We ran Stillinger-Weber (force field) on Cd8TeSe4S3 in P3m1 and found that its conventional cell volume is 436.8 Å³ and its number of atoms in the cell is 16.
When BiAu₃F₆ in Im3̄m, cubic is calculated with DFT-r2SCAN, the cell volume is 605.2 Å³ and the number of formula units Z is 2.
We ran MS2 on rock-salt BaTe and found that its cell volume V (8 atoms) is 348.0 Å³ and its volume per atom is 43.50 Å³.
We ran optB88-vdW on Janus SnSSe and found that its unit-cell volume is 76.38 Å³, its number of atoms in the cell is 3 and its volume per atom is 25.46 Å³.
When LaVP₂ in Pbcm, orthorhombic is calculated with r2SCAN+rVV10, the unit cell volume (Z = 20) is 1676 Å³ and the volume per atom is 20.95 Å³.
When Ag₁₅InAl₁₆Te₈S₂₄ in P1, triclinic is calculated with r2SCANh, the unit cell volume is 1504 Å³, the number of atoms in the cell is 64 and the volume per atom is 23.50 Å³.
When Th₂PoO₆ in Imm2, orthorhombic is calculated with DFT-r2SCAN, the unit cell volume (18 atoms) is 259.4 Å³.
We ran DFT-HSE06 on BaPdSn₂ in Cmcm, orthorhombic and found that its cell volume (16 atoms) is 446.2 Å³.
When HgAlPSe in R3m is calculated with PET-OMat-S (machine-learned potential), the unit cell volume (hexagonal axes, 12 atoms) is 297.0 Å³.
When Ge₂As₂Te₅ in P3̄m1, trigonal is calculated with r2SCAN+D4, the unit cell volume is 246.9 Å³, the number of atoms in the cell is 9 and the volume per atom is 27.43 Å³.
When Na₂TiFCl₄ in P4/mmm, tetragonal is calculated with DFT-r2SCAN, the cell volume V (8 atoms) is 184.8 Å³.
We ran r2SCAN+U on SrCo(PO₄)₂ in P1̄, triclinic and found that its unit cell volume (24 atoms) is 317.3 Å³ and its volume per atom is 13.22 Å³.